Simulation summary

rock-salt HfC (Fm-3m) was studied in r2SCANh, where its volume per atom equals 12.5 Å³/atom.

K on Ba's site in double perovskite Ba2MgWO6 (Fm-3m) was studied in r2SCAN with HSE06 band edges (remark: further charges may be stable), where its trap level E_t − E_v (0/−) equals 0.79 eV and its trap depth E_c − E_t (0/−) equals 3.53 eV.